First-principles data

PBEsol+DMFT run on BC2V6 (R-3) finished: Sommerfeld constant = 23.724 mJ/(mol K²)
PBEsol+DMFT run on LaNiAs (I4_1md), constrained to the LaPtAs lattice finished: Sommerfeld constant = 4.815 mJ/(mol K²)
PBEsol+DMFT run on Ta2NbO6 (P42/mnm) finished: Sommerfeld constant = 10.080 mJ/(mol K²)
PBEsol+DMFT run on VTe2 (Pnnm) (remark: not the ground state) finished: Sommerfeld constant = 26.775 mJ/(mol K²)
PBEsol+DMFT run on IrRhAl4 (C2/m), (010) facet, thickness t = 3.6 Å finished: Sommerfeld constant = 4.002 mJ/(mol K²)
PBEsol+DMFT run on La2Pd6Al (R-3m), (0001) facet, thickness t = 5.8 Å finished: Sommerfeld constant = 7.983 mJ/(mol K²)
PBEsol+DMFT run on CaRh2O6 (P-31m) finished: Sommerfeld constant = 44.343 mJ/(mol K²)
PBEsol+DMFT run on Mo3Ag4Cu (P2/m) finished: Sommerfeld constant = 17.296 mJ/(mol K²)
PBEsol+DMFT run on VRh (P4/mmm), (101) facet, thickness t = 4.3 Å finished: Sommerfeld constant = 16.180 mJ/(mol K²)
PBEsol+DMFT run on YCo2B2 (I4/mmm), constrained to the YCo2P2 lattice finished: Sommerfeld constant = 10.500 mJ/(mol K²)
PBEsol+DMFT run on Ni2GaSb (P-6m2) finished: Sommerfeld constant = 5.876 mJ/(mol K²)
PBEsol+DMFT run on La2NiAgZn (P21/m) finished: Sommerfeld constant = 9.580 mJ/(mol K²)